First-principles data

Task: estimate the r2SCAN+DMFT at 600 K with a fixed double counting, paramagnetic, with an assumed rate for phonons result for GdCo2B2 [I4/mmm, no. 139] (remark: with mostly assumed scattering).
Answer: DMFT-calculated specific electrical resistance at 600 K 39.9 μΩ-cm and DMFT thermopower in the paramagnetic state at 600 K -10 μV K⁻¹